Computed values

triclinic Ag3NOF10 [P1]
functional: r2SCAN+rVV10
magnetic moment: 0.00 μB/formula unit

orthorhombic CrPt3CuS5 [Imm2]
functional: r2SCAN+rVV10
magnetic moment: 0.00 μB/formula unit

cubic OsCoBa2O6 [Fm-3m]
functional: PBEsol+SOC
remark: not the ground state
magnetic moment: 3.74 μB/formula unit

monoclinic SnBa2O3 [P2_1/c]
functional: r²SCAN
magnetic moment: 0.00 μB/formula unit

orthorhombic PtZn3O5 [Pmn2_1]
functional: r2SCAN+rVV10
magnetic moment: 0.00 μB/formula unit

Ir7Co [Fm-3m]
functional: HSE03
magnetic moment: 2.86 μB/formula unit

tetragonal TiSiTe [P4/nmm]
functional: r2SCAN+D4
magnetic moment: 0.00 μB/formula unit

cubic CoPuSb [F-43m]
functional: r²SCAN
magnetic moment: 4.00 μB/formula unit